Formula; Space group; Theory; Result
Ba₄GaO; Pmn2₁, No. 31; DFT (r2SCAN); "unit-cell volume 485.5 Å³; number of formula units Z 2; volume per atom 40.46 Å³"
w-AlN; -; WC; "unit-cell volume 42.06 Å³; number of atoms in the cell 4; volume per atom 10.52 Å³"